Calculations on V$_{3}$GeS$_{8}$ (Immm, #71) with PBEsol yield a volume of the conventional unit cell (24 atoms) of 426.1 Å³.

Calculations on FeLiPO$_{4}$ (Pnma, #62) with PBE+U yield a unit cell volume of 302.4 Å³ and a number of formula units Z of 4.

Calculations on SnNCl (P3m1, #156) with PET-OMAD-S+D3(BJ) (machine-learned potential) yield a cell volume of 51.51 Å³ and a number of atoms in the cell of 3.

Calculations on ordered Ta$_{0.6}$Nb$_{0.4}$C (R$\bar{3}$m, #166) with PET-MAD-S 1.6 (machine-learned potential) yield a cell volume V (hexagonal axes, 30 atoms) of 336.0 Å³.

Calculations on CoNiB (Ima2) with MACE-MPA-0 (machine-learned potential) yield a unit-cell volume (Z = 4) of 104.7 Å³ and a volume per atom of 8.726 Å³.

Calculations on Sc5Se2 (C2/c) with r2SCAN+rVV10 yield a unit cell volume of 610.4 Å³ and a number of formula units Z of 4.

With r2SCAN+rVV10, we obtain for C$_{12}$H$_{21}$F$_{2}$NO$_{3}$S (P2$_{1}$, #4) a unit cell volume of 712.8 Å³, a number of formula units Z of 2 and a volume per atom of 8.910 Å³.

Calculations on Tl2LaInCl6 (P21/c) with r2SCAN+rVV10 yield a unit-cell volume (Z = 2) of 635.6 Å³.

Calculations on Ti2CoAu (P4/mmm) with PBEsol (remark: doubtful: it relaxed to a cell whose proportions differ from the given one's by over 8%) yield a unit cell volume (Z = 1) of 57.93 Å³.

Calculations on PdAg$_{2}$GeSe$_{4}$ (I$\bar{4}$, #82) with r2SCAN+rVV10 yield a volume of the conventional unit cell of 390.1 Å³ and a number of formula units Z of 2.

With revPBE+D3(BJ), we obtain for antiperovskite PbSr$_{3}$O (Pm$\bar{3}$m, #221) a volume of the unit cell (Z = 1) of 136.3 Å³.

Calculations on Mn2WO7 (C2/m) with r2SCAN+U+rVV10 yield a volume of the unit cell of 478.8 Å³ and a number of formula units Z of 4.

Calculations on BiPd$_{3}$ (I4/mmm, #139) with r²SCAN yield a volume of the unit cell of 138.4 Å³ and a number of formula units Z of 2.

With r²SCAN, we obtain for rock-salt CuH a volume of the conventional unit cell of 57.04 Å³ and a number of formula units Z of 4.

Calculations on Pt$_{4}$La (I4/mmm, #139) with vdW-DF yield a conventional cell volume (Z = 2) of 205.4 Å³.

With BEEF-vdW, we obtain for C$_{34}$H$_{42}$N$_{6}$NiS$_{4}$ (P$\bar{1}$, #2) (remark: doubtful: the cell isn't fully relaxed) a cell volume V of 970.5 Å³, a number of atoms in the cell of 87 and a volume per atom of 11.15 Å³.

Calculations on CdZn3Se4 (P-43m) with PBEsol yield a conventional cell volume (8 atoms) of 190.2 Å³ and a volume per atom of 23.77 Å³.

Calculations on TaP2 (I4/mmm) with PBE yield a conventional cell volume of 86.44 Å³, a number of atoms in the cell of 6 and a volume per atom of 14.41 Å³.

With HSE06, we obtain for InLa$_{3}$O (P4/mmm, #123) a volume of the conventional unit cell (Z = 1) of 130.8 Å³ and a volume per atom of 26.16 Å³.

Calculations on PbFeBa$_{2}$S$_{6}$ (P4/mmm, #123) with LDA yield a unit cell volume (Z = 1) of 235.4 Å³.

Calculations on ScY$_{3}$O (Pm$\bar{3}$m, #221) with MS2 yield a cell volume V of 114.9 Å³, a number of atoms in the cell of 5 and a volume per atom of 22.98 Å³.

With r2SCAN+rVV10, we obtain for Sn$_{3}$Pb$_{3}$S$_{3}$Te$_{2}$Se (Cm, #8) a cell volume of 679.2 Å³ and a number of atoms in the cell of 24.

Calculations on rhombohedral Bi with rVV10 yield a unit-cell volume (hexagonal axes) of 224.3 Å³ and a number of atoms in the cell of 6.

Calculations on Tm8Ni3Pt21 (Fm-3m) with r²SCAN yield a cell volume V (Z = 8) of 4196 Å³.